{"compound": "Ba4CeMn3O12", "space_group": "R-3m", "method": "r²SCAN+U", "O c-axis RMS displacement at 298 K [Å]": 0.095, "rms displacement of O perpendicular to c at 298 K [Å]": 0.093}
{"compound": "Na2SrCd2", "space_group": "I4/mmm", "system": "neutral V_Cd center, Cd-rich chemical potentials", "method": "r2SCAN meta-GGA", "formation energy before relaxation [eV]": 0.57}
{"compound": "EuPdGe3", "space_group": "I4mm", "method": "r2SCAN meta-GGA", "maximum spin moment within an atomic sphere [μB]": 6.82}
{"compound": "Sn2O3", "space_group": "R-3", "method": "r²SCAN+rVV10 and r²SCAN", "centre wavenumber of the strongest Raman band [cm^-1]": 117, "percent of the area under the Raman spectrum due to the strongest band": 49, "Raman efficiency of the strongest peak [×10⁻⁹ per cm per sr]": 880, "differential Raman cross section per unit volume summed over all lines [×10⁻⁹ per cm per sr]": 1800, "average electronic dielectric constant": 4.37}
{"compound": "PbNi2GeO6", "space_group": "R3", "method": "r²SCAN+U", "effective mass of electrons [mₑ]": 0.29}
{"compound": "CsAgHgTe2", "space_group": "C2/m", "method": "r²SCAN+rVV10", "cell volume per atom [A^3/atom]": 36.1}
{"compound": "CaB2Se6", "space_group": "Cmce", "method": "r²SCAN + spin-orbit coupling", "spin-orbit-induced spin splitting in the valence band [meV]": 0.00, "spin-splitting parameter α of the valence band [eV Å]": 0.00, "SOC-induced conduction-band spin splitting [meV]": 0.00, "conduction-band spin-splitting coefficient α [eV Å]": 0.00}
{"compound": "Cu2WO4", "space_group": "P-1", "system": "electrons in the conduction band", "method": "HSE06 + spin-orbit coupling", "remark": "The electrons are so heavy that they may hop rather than move in bands, which the calculation assumes", "absolute Seebeck coefficient S(T = 900 K) at doping level N = 1e+18 cm⁻³ [uV/K]": -793, "absolute Seebeck coefficient S(T = 900 K) at doping level N = 1e+19 cm⁻³ [uV/K]": -595, "absolute Seebeck coefficient S(T = 900 K) at doping level N = 1e+20 cm⁻³ [uV/K]": -396, "absolute Seebeck coefficient S(T = 900 K) at doping level N = 1e+21 cm⁻³ [uV/K]": -197}
{"compound": "Ba3Lu2O7", "space_group": "I4/mmm", "system": "(110) plane strained biaxially by +2%", "method": "r²SCAN+D3(BJ)-ATM", "electronic density of states near the Fermi level (within about 0.4 eV) [states/eV per atom]": 0.940, "elastic strain energy [meV/atom]": 7.917, "average in-plane stress (tensile positive) [GPa]": 3.507}
{"compound": "Y3Pd3Zn", "space_group": "Cmcm", "method": "r2SCAN meta-GGA", "cell volume per atom [A^3/atom]": 21.4}
{"compound": "TeBr2", "space_group": "P1", "method": "r²SCAN shifted to the HSE06 gap + spin-orbit coupling", "long-wavelength refractive index": 2.91, "ε_∞": 8.46, "refractive index n (λ = 589 nm)": 3.30, "double refraction at long wavelengths": 0.418, "birefringence value (Δn) at λ = 589 nm": 0.313, "optical absorption edge at 1 μm⁻¹ (direct transitions only) [eV]": 1.61}
{"compound": "Ti3Cu2Zn3", "space_group": "Immm", "method": "r2SCAN meta-GGA", "shear modulus [GPa]": 61.4, "elastic modulus (E) [GPa]": 158, "lateral contraction ratio ν": 0.29, "crystallographic density D_x [g/cm³]": 6.77, "bulk modulus (K) [GPa]": 125, "universal anisotropic index": 1.3}
{"compound": "Cu2Zn5Ga12", "space_group": "C2/m", "method": "r2SCAN meta-GGA", "first-neighbor distance r(Ga–Ga) [Å]": 2.50, "nearest-neighbour Zn–Ga distance [Å]": 2.50, "nearest-neighbour Cu–Ga distance [Å]": 2.54}
{"compound": "Na3As-type Li3P", "system": "V_Li center, Wyckoff position 4f (1/3, 2/3, 0.58), most favorable growth conditions for the defect", "method": "r²SCAN with HSE06 band edges", "formation energy in the 0 charge state with the Fermi level at the valence band maximum [eV]": 1.20, "formation energy in the -1 charge state with the Fermi level at the valence band maximum [eV]": 1.33}
{"compound": "Nb3N4", "space_group": "Cmcm", "system": "no spin", "method": "r2SCAN meta-GGA", "cell volume per atom [A^3/atom]": 11.5}
{"compound": "MgInIBrCl", "space_group": "Pmmm", "method": "DFT (PBEsol)", "highest phonon frequency at q = 0 for the cell used in the calculation [cm^-1]": 346.2}
{"compound": "Y2AuSi", "space_group": "Amm2", "method": "r2SCAN meta-GGA", "ε_2 at 3 eV excluding the intraband (Drude) term": 8.1, "ε_2 at 5 eV excluding the intraband (Drude) term": 10}
{"compound": "Li2AgSn", "space_group": "Fm-3m", "method": "SCAN", "electronic density of states near the Fermi level (within about 0.2 eV) [states/eV per atom]": 0.273, "mean Fermi speed [10⁵ m/s]": 11.28}
{"compound": "La6RuAg5", "space_group": "Cmmm", "method": "r2SCAN meta-GGA", "C44 [GPa]": 10.5, "C55 [GPa]": 12.3, "C66 [GPa]": 10.6}
{"compound": "Ni6GaGe", "space_group": "Fm-3m", "method": "r2SCAN meta-GGA", "Ge 4s orbital occupancy per atom": 1.5, "occupied Ge 4s band centre relative to E_F [eV]": -9.73, "Ge 4p orbital occupancy per atom": 3.0, "occupied Ge 4p band centre relative to E_F [eV]": -4.97}
{"compound": "UTeBr", "space_group": "Pmmn", "method": "r²SCAN+rVV10", "effective mass of electrons [mₑ]": 1.40}
{"compound": "Ti8WSn2", "space_group": "Immm", "method": "r2SCAN meta-GGA", "(ρλ)_max (worst transport axis) [×10⁻¹⁶ Ω m²]": 59.4}
{"compound": "V2O5", "space_group": "C2/m", "system": "O_i center, chemical potentials set by the host's decomposition products", "method": "r²SCAN+rVV10 with HSE06 band edges", "remark": "further charges may be stable", "formation energy in the +3 charge state with the Fermi level at the valence band maximum [eV]": -1.92, "formation energy in the +2 charge state with the Fermi level at the valence band maximum [eV]": -1.51, "formation energy in the +1 charge state with the Fermi level at the valence band maximum [eV]": 0.42, "formation energy in the 0 charge state with the Fermi level at the valence band maximum [eV]": 2.15, "formation energy in the -1 charge state with the Fermi level at the valence band maximum [eV]": 5.33, "formation energy in the -2 charge state with the Fermi level at the valence band maximum [eV]": 7.58}
{"compound": "Na2PtSe2", "space_group": "Cmc21", "system": "Fe_Pt center, defect formation energy minimized over growth conditions", "method": "r²SCAN with HSE06 band edges", "formation energy in the +1 charge state with the Fermi level at the valence band maximum [eV]": 0.33, "formation energy in the 0 charge state with the Fermi level at the valence band maximum [eV]": 0.82}
{"compound": "GaN/Al0.5625Ga0.4375N on GaN(0001)", "method": "HSE06 + spin-orbit coupling", "conduction band offset E_c(Al0.5625Ga0.4375N) − E_c(GaN) [eV]": 0.648, "computed bandgap of GaN [eV]": 3.223, "computed bandgap of Al0.5625Ga0.4375N [eV]": 4.217}
{"compound": "Sr2LaTaO6", "space_group": "P21/c", "method": "r2SCAN meta-GGA", "total (electronic + ionic) dielectric constant": 32.2, "observed": "Sr(La0.5Ta0.5)O3 (alloy, P21/c): static permittivity 27.1 (ceramic, at 8.4 GHz)"}
{"compound": "Fr2CrSe2", "space_group": "Ibam", "method": "r²SCAN+rVV10", "electron effective mass along [001] [mₑ]": 3.4, "electron effective mass m_e* along the a direction [mₑ]": 14}
{"compound": "Hf3ZrN3", "space_group": "I-43m", "method": "r2SCAN meta-GGA", "remark": "the magnetic order is undecided", "site magnetic moment (max.) [μB]": 0.12, "magnetization [T]": 0.06, "absolute DOS spin polarization at E_F [%]": 12}
{"compound": "Ba2ZnIn3Sn4", "space_group": "P-4m2", "method": "r2SCAN meta-GGA", "B_0 [GPa]": 43}
{"compound": "Ru2CrSi", "space_group": "Fm-3m", "method": "HSE06 hybrid DFT", "computed direct gap E_g^dir [eV]": 0.57}
{"compound": "BaMn2Bi2", "space_group": "I4/mmm", "method": "r²SCAN+rVV10 and HSE06", "total (electronic + ionic) dielectric constant": 22.7}
{"compound": "RbNdO2", "space_group": "R-3m", "method": "r2SCAN meta-GGA", "nearest-neighbour Nd–O distance [Å]": 2.42, "nearest-neighbour Rb–O distance [Å]": 2.96}